DFT results

Calculations on MgSnTeO6 [P321] with r2SCAN yield a ⟨q_Bader⟩(Mg) of 1.78 e, a ⟨q_Bader⟩(Sn) of 2.61 e, a ⟨q_Bader⟩(Te) of 3.46 e and a ⟨q_Bader⟩(O) of -1.31 e. Calculations on TaRu3Al2 [P4/mmm] with r2SCAN yield a ⟨q_Bader⟩(Ta) of 1.40 e, a ⟨q_Bader⟩(Ru) of -1.77 e and a ⟨q_Bader⟩(Al) of 1.95 e. With r2SCAN, we obtain for Sc3Pt2 [R-3] a ⟨q_Bader⟩(Sc) of 1.58 e and a ⟨q_Bader⟩(Pt) of -2.37 e. With r2SCAN+U, we obtain for K2UWO6 [I4/mmm] a ⟨q_Bader⟩(K) of 0.85 e, a ⟨q_Bader⟩(U) of 2.82 e, a ⟨q_Bader⟩(W) of 2.92 e and a ⟨q_Bader⟩(O) of -1.24 e. Calculations on SrY3Al8 [P3m1] with r2SCAN yield a ⟨q_Bader⟩(Sr) of 1.14 e, a ⟨q_Bader⟩(Y) of 1.41 e and a ⟨q_Bader⟩(Al) of -0.67 e. Calculations on C11H13NO3S [P-1] with r2SCAN+rVV10 yield a ⟨q_Bader⟩(C) of 0.13 e, a ⟨q_Bader⟩(H) of 0.06 e, a ⟨q_Bader⟩(O) of -1.31 e, a ⟨q_Bader⟩(N) of -1.40 e and a ⟨q_Bader⟩(S) of 3.12 e. Calculations on La2CdO4 [C2/m] with r2SCAN yield a ⟨q_Bader⟩(La) of 2.12 e, a ⟨q_Bader⟩(Cd) of 1.12 e and a ⟨q_Bader⟩(O) of -1.34 e. With r2SCAN+U+rVV10, we obtain for Tl2InVBr6 [P-1] a ⟨q_Bader⟩(Tl) of 0.72 e, a ⟨q_Bader⟩(In) of 0.78 e, a ⟨q_Bader⟩(V) of 1.62 e and a ⟨q_Bader⟩(Br) of -0.64 e. With r2SCAN, we obtain for Ba2ZrO3 [Immm] a ⟨q_Bader⟩(Ba) of 1.39 e, a ⟨q_Bader⟩(Zr) of 1.54 e and a ⟨q_Bader⟩(O) of -1.44 e. Calculations on W2O2Te3Se4Cl8 [Cc] with r2SCAN+U+rVV10 yield a ⟨q_Bader⟩(W) of 2.56 e, a ⟨q_Bader⟩(O) of -1.05 e, a ⟨q_Bader⟩(Te) of 0.80 e, a ⟨q_Bader⟩(Se) of -0.23 e and a ⟨q_Bader⟩(Cl) of -0.56 e. Calculations on LiAlH4 [I41/a] with r2SCAN+rVV10 yield a ⟨q_Bader⟩(Li) of 0.91 e, a ⟨q_Bader⟩(Al) of 2.32 e and a ⟨q_Bader⟩(H) of -0.81 e. Calculations on PdPtCuSn [F-43m] with r2SCAN yield a ⟨q_Bader⟩(Pd) of -0.37 e, a ⟨q_Bader⟩(Pt) of -0.87 e, a ⟨q_Bader⟩(Cu) of 0.30 e and a ⟨q_Bader⟩(Sn) of 0.94 e.